Simulation summary

compound & symmetry & system & method & result \\
\hline
triclinic SbPO$_2$F$_6$ & P$\bar{1}$, #2 & - & r²SCAN+rVV10 & ratio of bulk to shear moduli (K/G) 2.05; longitudinal speed of sound 2.68 km s⁻¹; transverse speed of sound 1.45 km s⁻¹; Debye-averaged speed of sound 1.62 km s⁻¹; Debye temperature (Θ$_D$) 203 K; glass limit of κ$_{lat}$ 0.55 W/mK \\
monoclinic TiNbSe$_4$ & C2/m, #12 & - & r²SCAN+rVV10 & real part of the dielectric function at 633 nm 1.2; ε$_2$ at 633 nm 7.0 \\
orthorhombic Au$_4$Zn$_3$In & Pmma, #51 & - & DFT-r2SCAN & resistivity × MFP, worst axis 11.9 ×10⁻¹⁶ Ω m² \\
monoclinic BaSc$_2$Si$_3$O$_{10}$(100) surface & P2$_1$/m, #11 & terminated by 2 O over O, from the bulk band edges & DFT-r2SCAN & E$_{vac}$ − E$_{CBM}$ 1.45 eV \\
monoclinic Y$_3$Co$_2$Ge$_4$ & C2/m, #12 & - & DFT-r2SCAN & relative change in cell parameter a (%) for a relative volume change of 1% 0.40; axial strain ε$_b$ (%) at a volume strain of 1% 0.26; Δc/c (%) per 1% ΔV/V 0.35 \\
orthorhombic Pb$_2$MnF$_{11}$ & Ibam, #72 & - & r²SCAN + SOC & m$_L$(Mn) with spins along the a direction -0.032 μB \\
BaNi7Sn12 & Im-3 & - & DFT-r2SCAN & B$_0$ 79 GPa \\
tetragonal Ca$_2$AgAu$_3$Sn$_4$ & P$\bar{4}$m2, #115 & - & DFT-r2SCAN & computed bandgap energy 0.00 eV \\